First-principles data

1. Pd<sub>5</sub>NiAs (space group P4/mmm): r2SCAN E<sub>form</sub> -0.19 eV/atom
2. La3TiO6 (space group Cmc21): HSE06 E<sub>form</sub> -3.40 eV/atom
3. Na2LiCu3C6 (space group R32): PBEsol E<sub>form</sub> 0.44 eV/atom
4. Hf4TiS4Se6 (space group P3m1): LDA (remark: doubtful: it includes the strain energy of another functional's geometry) E<sub>form</sub> -1.42 eV/atom
5. ZrRb<sub>2</sub>Br<sub>4</sub>F<sub>2</sub> (space group C2/m): r2SCAN+rVV10 E<sub>form</sub> -2.46 eV/atom
6. Ge<sub>3</sub>As<sub>4</sub> (space group P-43m): r2SCAN E<sub>form</sub> -0.01 eV/atom
7. Os<sub>3</sub>TiSc<sub>2</sub>Bi<sub>3</sub>Rb<sub>2</sub>O<sub>18</sub> (space group P3): HSE06 E<sub>form</sub> -1.73 eV/atom
8. Sn<sub>4</sub>SiCGe<sub>4</sub> (space group P1): optPBE-vdW E<sub>form</sub> 0.21 eV/atom
9. ordered YTe<sub>0.5</sub>S<sub>0.5</sub> (space group R3m): LDA (remark: doubtful: it includes the strain energy of another functional's geometry) E<sub>form</sub> -1.91 eV/atom
10. Cs2ZnGe3Se8 (space group P212121): r2SCAN+D3 E<sub>form</sub> -0.76 eV/atom
11. Sc<sub>2</sub>BaAs<sub>2</sub> (space group I4/mmm): PET-MAD-S 1.6 (machine-learned potential) E<sub>form</sub> -1.24 eV/atom
12. Cu<sub>2</sub>EuBaSe<sub>2</sub>F<sub>2</sub> (space group P4mm), 1:1 superlattice: SevenNet-0 (machine-learned potential) E<sub>form</sub> -2.00 eV/atom
13. TiHf<sub>3</sub>C<sub>2</sub>N<sub>2</sub> (space group Cmmm): HSE06 (remark: doubtful: it includes the strain energy of another functional's geometry) E<sub>form</sub> -1.44 eV/atom
14. Zr6Cr3Ir2Pd (space group Cmmm): TM (remark: doubtful: it includes the strain energy of another functional's geometry) E<sub>form</sub> -0.32 eV/atom
15. MoTa<sub>2</sub>HfC<sub>4</sub> (space group C2/m): rMS-RPBEl (remark: doubtful: it includes the strain energy of another functional's geometry) E<sub>form</sub> -0.52 eV/atom
16. Zn<sub>4</sub>Co<sub>2</sub>Mn (space group R-3m): MACE-MPA-0 (machine-learned potential) E<sub>form</sub> -0.03 eV/atom